Calculated properties

r²SCAN gives LaAuSi2 (Cmcm) a Fermi-level density of states of 0.31 per eV per atom.
HSE predicts that Rh2TiS4 (C2/m) has a calculated Eg of 0.5 eV.
r2SCAN+rVV10 gives AuGa2Se4 (P-42m) an Im ε_inter at ħω = 0.5 eV of 7.2, an Im ε_inter at ħω = 0.75 eV of 3.4, an Im ε_inter at ħω = 1 eV of 2.2, an Im ε_inter at ħω = 1.25 eV of 2.4, an Im ε_inter at ħω = 1.5 eV of 1.6 and an Im ε_inter at ħω = 2 eV of 2.5.
MACE-MPA-0 (machine-learned potential) predicts that InLaTe2 (R3m) has a ΔHf of -1.1 eV per atom.
r²SCAN gives LaMnGe2 (Cmcm) a ρλ figure of merit along the worst transport axis of 45.3 ×10⁻¹⁶ Ω m².
HSE gives ordered Mg0.8Cd0.2S (R3m) a calculated Eg of 3.3 eV.
r2SCAN+U gives the (110) surface of MgFeAlO4 (P4_122) (outermost layer a half layer of Mg, subsurface FeAlO3) a magnetic moment within the atomic spheres of the uppermost Fe atoms of 3.85 μB.
r2SCAN+rVV10 gives ScZrSb2 (R-3m) a mean imaginary dielectric constant ε₂ due to interband transitions at wavelengths of 800 to 2500 nm of 12.
r2SCAN+U+rVV10 gives CoTiI6 (C2/m) a number of 3d electrons per cobalt atom in filled states of 7.4, an occupied Co 3d band center relative to the valence band maximum of -4.08 eV, a number of 3d electrons per titanium atom in filled states of 2.6, an occupied Ti 3d band center relative to the valence band maximum of -2.54 eV, a number of 5p electrons per iodine atom in filled states of 5.3 and an occupied I 5p band center relative to the valence band maximum of -1.99 eV.
r2SCAN+D3(BJ) gives Cs2HfO3 (Cmcm) an energy difference ΔE with respect to the P21/c phase of -116.2 meV/atom.
r2SCAN+rVV10 gives BaCaSn2Cl8 (P-1) a magnitude of CQ(Ca) of 1.18 MHz, a highest Ca NQR frequency of 0.249 MHz, a principal component of the electric field gradient at the tin site of -9.25 ×10²¹ V/m² and a Sn quadrupolar asymmetry parameter ηQ of 0.26.
r²SCAN gives Mg4VN4 (P-1) a ΔE_hull of 53 meV/atom, a cohesive energy Ec of 4.40 eV per atom and a ρ of 3.27 g/cm^3.
r2SCAN+rVV10 predicts that Sr3Te2S (I4/mmm) has a ΔE_hull of 64 meV/atom, a cohesive energy Ec of 4.45 eV per atom, a ρ of 4.49 g/cm^3 and a SOC-corrected formation energy of -2.121 eV per atom.
an independent-particle absorption spectrum (r2SCAN, shifted to HSE06's gap) gives GaN5 (Cm) a calculated energy of the absorption threshold above the fundamental gap of 0.27 eV, a refractive-index anisotropy at 589 nm of 0.322 and a 589 nm refractive index of 1.82.
r²SCAN gives ordered ScTe0.2Se0.8 (Immm) a number of 3d electrons per scandium atom in filled states of 2.0, an occupied Sc 3d band center relative to the Fermi level of -3.14 eV, a number of 5s electrons per tellurium atom in filled states of 1.7, an occupied Te 5s band center relative to the Fermi level of -13.18 eV, a number of 5p electrons per tellurium atom in filled states of 4.7 and an occupied Te 5p band center relative to the Fermi level of -4.74 eV.
GGA-PBEsol gives MgCdGe2P3As (P1) (+4.5% axial strain in the [010] direction) a V/N of 23 Å3/atom.
r2SCAN+rVV10 predicts that YAuS2 (P6_3/mmc) has a minimum gold–sulfur bond distance d_min of 2.28 Å and a minimum yttrium–sulfur bond distance d_min of 2.73 Å.
r²SCAN gives the (010) surface of CuCd2InSe4 (Cm) (4.2 Å film) an average nearest-neighbor distance of 2.456 Å, a distance between the top and bottom atomic planes of the slab of 2.749 Å and a shortest nearest-neighbor distance of 2.334 Å.
r2SCAN+U predicts that SrFe2(SeO3)4 (P2/m) has a shear modulus μ of 32 GPa and a modulus of elasticity of 79 GPa.
r2SCAN+rVV10 predicts that the (110) surface of AuSn3Se2 (I4/mmm) (outermost layer AuSn3Se2, subsurface AuSn3Se2) has a surface formation energy of 0.4 J/m2.
r2SCAN with HSE06 band edges predicts that c-BN (001) covered by WGe2 (remark: this method failed its lab check) has an Ec − EF at the interface of 2.99 eV and an EF − Ev at the interface of 2.79 eV.
PET-OMat-S (machine-learned potential) predicts that Pt3CuAl4 (Pmmm) has a bulk elastic modulus of 162 GPa.
r²SCAN gives Cs3AuF6 (P4/mnc) a me* in the ab plane of 1.3 m0 and an electron effective mass me* along the c direction of 12 m0.
r2SCAN+U gives MgMn5O9F (P1) a ΔE_hull of 92 meV/atom and a ρ of 4.13 g/cm^3.
r2SCAN+U gives CaCo5O10 (P-1) (remark: without scattering by spins) a lattice thermal conductivity along the a axis at room temperature from the Boltzmann transport equation with r2SCAN+U of 40.08 W/m-K, a κ_lat,b (300 K, BTE, r²SCAN+U) of 37.37 W/m-K, a lattice thermal conductivity along the c axis at room temperature (BTE, r2SCAN+U) of 13.23 W/m-K, a phonon thermal conductivity κph in the direction where it is highest, from the Boltzmann equation with r2SCAN+U at room temperature of 40.17 W/m-K and a κl,avg (300 K, isotopically pure, BTE, r²SCAN+U) of 27.41 W/m-K.
r²SCAN predicts that KTaSi3O9 (P-6c2) has a principal component of the electric field gradient at the potassium site of 1.90 ×10²¹ V/m², a K quadrupolar asymmetry parameter ηQ of 0.00, a magnitude of CQ(K) of 2.77 MHz, a highest K NQR frequency of 1.39 MHz, a principal component of the electric field gradient at the tantalum site of -5.25 ×10²¹ V/m² and a Ta quadrupolar asymmetry parameter ηQ of 0.00.
r2SCAN+rVV10 predicts that In4SnTe3 (I4/mcm) has a negative of the ratio of the real to the imaginary part of the permittivity at 633 nm of 0.02, a fraction of incident sunlight absorbed by an opaque specimen of 38 %, a T_vis of a 10 nm film of 10 %, a hyperbolic bandwidth of 0.00 eV and a mean imaginary dielectric constant ε₂ due to interband transitions at wavelengths of 800 to 2500 nm of 28.
r²SCAN predicts that Zr3Ti3N (P1) (at 6 GPa) has a V/N of 17 Å3/atom.
r2SCAN with spin–orbit coupling gives conduction electrons in La2Bi4O9 (C2) a peak thermoelectric power factor per relaxation time at room temperature of 11 ×10¹⁰ W/(m K² s), a peak thermoelectric power factor per relaxation time at 600 K of 23 ×10¹⁰ W/(m K² s) and a peak thermoelectric power factor per relaxation time at 900 K of 32 ×10¹⁰ W/(m K² s).
r2SCAN+DMFT at 600 K with a fixed double counting, paramagnetic gives YCo (I4_1/amd) (double counting: fixed, kelvin: 600) an energy gap from paramagnetic DMFT of 0.0 eV.
r2SCAN+rVV10 gives LaNiBi2 (P4/nmm) a ΔHf of -0.6 eV per atom.
r²SCAN predicts that MgIn2P2 (P6_3/mmc) has a shear modulus μ of 35.2 GPa, a modulus of elasticity of 89.0 GPa, a lateral contraction ratio ν of 0.27, a ρ of 4.60 g/cm^3, an inverse volume compressibility of 63.3 GPa and a universal elastic anisotropy (AU) of 0.29.